Within r2SCAN+U, triclinic Ba4Mn4NO27P8 (space group P1, no. 1) (remark: the magnetic order is undecided) is found to have a net magnetic moment per formula unit of 9.00 μB.